{"formula": "TiV3", "sg": "P4/nmm", "xc": "DFT (r2SCAN)", "volume of the conventional unit cell (8 atoms) [Å³]": 114.0}
{"formula": "AuCo3N", "sg": "P-4m2", "xc": "DFT (PBEsol)", "remark": "not the ground state", "cell volume V [Å³]": 53.45, "number of atoms in the cell": 5}
{"formula": "AlPtSr2", "sg": "R3m", "xc": "DFT (r2SCAN)", "unit cell volume (hexagonal axes) [Å³]": 408.8, "number of atoms in the cell": 12, "volume per atom [Å³]": 34.07}
{"formula": "CsCu3Se3", "sg": "P63/mcm", "xc": "r²SCAN+rVV10", "unit cell volume (14 atoms) [Å³]": 491.3, "volume per atom [Å³]": 35.09}
{"formula": "SiSn3", "sg": "I-42d", "xc": "DFT (r2SCAN)", "volume of the unit cell (16 atoms) [Å³]": 394.6, "volume per atom [Å³]": 24.66}
{"formula": "CGePbSe", "sg": "P3m1", "xc": "DFT-LDA", "unit cell volume (Z = 1) [Å³]": 76.76}
{"formula": "BiInS3", "sg": "P21/m", "xc": "r²SCAN+rVV10", "unit cell volume (Z = 2) [Å³]": 248.4}
{"formula": "B10Ba5GeO30Ti4", "sg": "C2/c", "xc": "r²SCAN+rVV10", "cell volume [Å³]": 2360, "number of atoms in the cell": 200}
{"formula": "Cs5AgO2Te", "sg": "P4/mmm", "xc": "DFT (r2SCAN)", "unit cell volume (Z = 1) [Å³]": 353.0}
{"formula": "MgO3Sb", "sg": "R-3", "xc": "DFT-LDA", "unit cell volume (hexagonal axes, Z = 6) [Å³]": 370.2}
{"formula": "cadmium thiogallate (CdGa2S4)", "xc": "DFT-LDA", "unit-cell volume (Z = 2) [Å³]": 300.5, "volume per atom [Å³]": 21.46}
{"formula": "Cu4O3Sr", "sg": "Cm", "xc": "DFT (r2SCAN)", "unit cell volume (32 atoms) [Å³]": 441.6}
{"formula": "GaN2Sc", "sg": "Cm", "xc": "RPBE", "volume of the unit cell [Å³]": 324.2, "number of atoms in the cell": 24}
{"formula": "CaO6PtTe", "sg": "P312", "xc": "DFT (r2SCAN)", "unit cell volume [Å³]": 117.6, "number of atoms in the cell": 9}
{"formula": "B4CeRh4", "sg": "P42/nmc", "xc": "DFT (r2SCAN)", "unit cell volume [Å³]": 213.3, "number of atoms in the cell": 18}
{"formula": "InO6Pb2Sb", "sg": "P4/mmm", "xc": "AM05", "unit-cell volume (Z = 1) [Å³]": 138.1, "volume per atom [Å³]": 13.81}
{"formula": "B6LaNi12", "sg": "Cmc21", "xc": "vdW-DF-cx", "unit cell volume (76 atoms) [Å³]": 770.6}
{"formula": "In2MgSr", "sg": "Fm-3m", "xc": "SevenNet-0 (machine-learned potential)", "unit cell volume (Z = 4) [Å³]": 455.3}
{"formula": "AlGa5PSb5", "sg": "Cm", "xc": "DFT (PBE)", "unit cell volume (Z = 2) [Å³]": 682.0}
{"formula": "LiYTe2", "sg": "Fm-3m", "xc": "DFT (PBE)", "cell volume V (16 atoms) [Å³]": 429.3, "volume per atom [Å³]": 26.83}
{"formula": "CGe2Si5", "sg": "Pmm2", "xc": "GFN1-xTB (tight binding)", "volume of the conventional unit cell [Å³]": 158.0, "number of formula units Z": 1}
{"formula": "AuIn", "sg": "Pnma", "xc": "hybrid DFT (HSE06)", "unit cell volume (Z = 4) [Å³]": 170.2}
{"formula": "Be2HfMnNi2", "sg": "Cmmm", "xc": "DFT (r2SCAN)", "volume of the conventional unit cell [Å³]": 142.4, "number of formula units Z": 2}
{"formula": "Al2Ga2Pr", "sg": "I4/mmm", "xc": "DFT (PBE)", "cell volume V [Å³]": 200.5, "number of atoms in the cell": 10}
{"formula": "MgO2Sr", "sg": "P4/mmm", "xc": "rigid-ion Morse (force field)", "unit cell volume [Å³]": 55.92, "number of formula units Z": 1}
{"formula": "Mo2PtNi", "sg": "Pmmm", "xc": "MACE-MPA-0 (machine-learned potential)", "cell volume V (4 atoms) [Å³]": 57.64}
{"formula": "BaS4SrTi", "sg": "P21/m", "xc": "MACE-MPA-0 (machine-learned potential)", "conventional cell volume (Z = 2) [Å³]": 395.2, "volume per atom [Å³]": 28.23}
{"formula": "Cl2N3S2V", "sg": "P-1", "xc": "r²SCAN+rVV10", "volume of the conventional unit cell (16 atoms) [Å³]": 300.8}
{"formula": "Cu2GeS3TeZn", "sg": "Cm", "xc": "r²SCAN+rVV10", "volume of the conventional unit cell (Z = 2) [Å³]": 323.0}
{"formula": "La2Pb5Sn3", "sg": "Cmmm", "xc": "DFT (r2SCAN)", "unit-cell volume (Z = 2) [Å³]": 599.8}
{"formula": "MgO5Zn4", "sg": "Imm2", "xc": "PET-MAD-S 1.6 (machine-learned potential)", "volume of the conventional unit cell [Å³]": 236.0, "number of formula units Z": 2, "volume per atom [Å³]": 11.80}
{"formula": "SiSn", "sg": "P21", "xc": "DFT (PBEsol)", "conventional cell volume [Å³]": 275.2, "number of atoms in the cell": 12, "volume per atom [Å³]": 22.93}